| crystal | space group | functional | remark | result |
|---|---|---|---|---|
| CuAl7 | P-1 | r²SCAN | - | unit cell volume 122.7 Å³; number of atoms in the cell 8 |
| HfFeZn2 | R3m | r²SCAN | - | unit cell volume (hexagonal axes) 2725 Å³; number of atoms in the cell 180 |
| In2AlGaSn8P4 | P-6m2 | PET-MAD-S 1.6 (machine-learned potential) | - | unit cell volume 385.8 Å³; number of formula units Z 1 |
| SrCuScF6 | P1 | r²SCAN | - | unit cell volume (72 atoms) 979.2 Å³; volume per atom 13.60 Å³ |
| Eu2Rh11H6 | P4/mmm | r²SCAN | - | unit cell volume (19 atoms) 236.5 Å³ |
| Hf2Zr4Ga3N3 | P1 | PBEsol | - | unit cell volume (12 atoms) 186.9 Å³ |
| K2NaTa3O9 | P-3m1 | HSE06 | - | unit cell volume (Z = 1) 187.9 Å³ |
| Mn2FeRuGe2 | P-4m2 | r²SCAN | - | unit cell volume (Z = 1) 89.64 Å³; volume per atom 14.94 Å³ |
| TiGaBr6 | R-3 | r²SCAN | - | unit cell volume (hexagonal axes) 646.6 Å³; number of formula units Z 3 |
| wurtzite cadmium telluride | P63mc | Stillinger-Weber (force field) | - | unit cell volume 137.7 Å³; number of atoms in the cell 4; volume per atom 34.43 Å³ |
| WNi2Cu | P4/mmm | r²SCAN | - | unit cell volume 48.04 Å³; number of atoms in the cell 4; volume per atom 12.01 Å³ |
| Cu2Nb2Se3S | P21/c | r2SCAN+rVV10 | - | unit cell volume 574.7 Å³; number of atoms in the cell 32 |
| CsAlSe2 | C2/c | r²SCAN | - | unit cell volume (16 atoms) 556.6 Å³; volume per atom 34.79 Å³ |
| Cu3ScO6 | P21/c | r²SCAN | - | unit cell volume (Z = 4) 395.6 Å³; volume per atom 9.890 Å³ |
| platinum disulfide (PtS2) | Fd-3m | r²SCAN | - | unit cell volume 999.8 Å³; number of formula units Z 16 |
| InGaAlN3 | Cm | SevenNet-0 (machine-learned potential) | - | unit cell volume (12 atoms) 151.4 Å³; volume per atom 12.62 Å³ |
| Cd5Te4Se | I-4 | r2SCAN+rVV10 | - | unit cell volume (20 atoms) 665.2 Å³ |
| TaPt | P4/nmm | EAM (force field) | doubtful: it relaxed to a cell whose proportions differ from the given one's by over 8% | unit cell volume (Z = 2) 68.67 Å³; volume per atom 17.17 Å³ |
| Pb3CdSnTe5 | R3m | r²SCAN | - | unit cell volume (hexagonal axes) 987.4 Å³; number of formula units Z 3 |
| K2SnMg2Te4 | C2/m | r²SCAN | - | unit cell volume 630.7 Å³; number of formula units Z 2; volume per atom 35.04 Å³ |
| BZrN2Cl | I-4m2 | r²SCAN | - | unit cell volume 137.1 Å³; number of formula units Z 2; volume per atom 13.71 Å³ |
| Ba6N3Te | P21/m | r2SCAN+rVV10 | - | unit cell volume (20 atoms) 659.2 Å³ |
| MgHg2ZnTe4 | P3m1 | PET-OMat-S+D3(BJ) (machine-learned potential) | - | unit cell volume (8 atoms) 263.0 Å³; volume per atom 32.87 Å³ |
| In3Ga3N4As2 | P3m1 | PET-OMAD-S (machine-learned potential) | - | unit cell volume 203.4 Å³; number of atoms in the cell 12 |
| hexagonal yttrium indium oxide | P63cm | r²SCAN | - | unit cell volume (30 atoms) 420.3 Å³ |
| La3LuSe6 | Pnnm | optB86b-vdW | - | unit cell volume 1075 Å³; number of formula units Z 4 |
| RaZrO3 | Pm-3m | r²SCAN | - | unit cell volume (5 atoms) 76.50 Å³ |
| GaAl3As4 | Amm2 | GFN1-xTB (tight binding) | - | unit cell volume 355.8 Å³; number of formula units Z 2 |
| MnCu5Sb | P4/mmm | PBEsol | - | unit cell volume (7 atoms) 99.10 Å³ |
| hafnium silicate (HfSiO4) | I41md | CHGNet 0.3.0 (machine-learned potential) | - | unit cell volume 248.3 Å³; number of formula units Z 4 |
| Pb2Li2STeF2 | P4mm | r2SCAN+rVV10 | - | unit cell volume 156.6 Å³; number of formula units Z 1 |
| MgIn2SnAs4 | I-42m | r²SCAN | - | unit cell volume 449.0 Å³; number of atoms in the cell 16 |